- orthorhombic AlInS₂ [Ima2, #46]: PBEsol volume of the conventional unit cell 368.6 Å³, number of formula units Z 4, volume per atom 23.04 Å³
- Tb3AsSe3 [I4132]: r²SCAN+rVV10 volume of the conventional unit cell (Z = 8) 1548 Å³, volume per atom 27.64 Å³
- tetragonal FeLiP [P4/nmm, #129]: rev-vdW-DF2 volume of the conventional unit cell (6 atoms) 78.48 Å³
- rhombohedral NiFeCo₂S₆ [R3, #146]: SevenNet-l3i5 (machine-learned potential) volume of the conventional unit cell (hexagonal axes, Z = 3) 424.9 Å³
- tetragonal MoNb₂Hf [P4/mmm, #123]: r²SCAN+SOC volume of the conventional unit cell (4 atoms) 73.24 Å³
- monoclinic Ba₂SbTe [C2/m, #12]: r2SCAN volume of the conventional unit cell 675.0 Å³, number of atoms in the cell 16
- tetragonal K₂RbTeF [P4/mmm, #123]: r2SCAN volume of the conventional unit cell 153.7 Å³, number of atoms in the cell 5
- monoclinic Nb₄MgNa₂O₈ [P2/c, #13]: HSE06 volume of the conventional unit cell (Z = 2) 327.6 Å³
- orthorhombic GaAgP₂S₆ [Pbca, #61]: r²SCAN+rVV10 volume of the conventional unit cell (80 atoms) 1806 Å³
- orthorhombic InMnSi [Pmmm, #47]: PBEsol volume of the conventional unit cell 99.76 Å³, number of formula units Z 2
- monoclinic Mo₆HfS₁₄I₄Br₂Cl₆ [C2/m, #12]: r²SCAN+rVV10 volume of the conventional unit cell (66 atoms) 1748 Å³
- W5B2S [I4/mcm]: r2SCAN volume of the conventional unit cell 398.4 Å³, number of atoms in the cell 32, volume per atom 12.45 Å³
- sulvanite NbCu₃S₄ [P4̄3m, #215]: r²SCAN+rVV10 volume of the conventional unit cell (Z = 1) 161.0 Å³, volume per atom 20.13 Å³
- KI [Fm-3m]: HSE06 volume of the conventional unit cell (8 atoms) 365.7 Å³, volume per atom 45.71 Å³
- PtS2 [P63mc]: PBE+D3(BJ) volume of the conventional unit cell (6 atoms) 111.1 Å³
- Cu4As [I4/m]: PBEsol volume of the conventional unit cell 123.1 Å³, number of atoms in the cell 10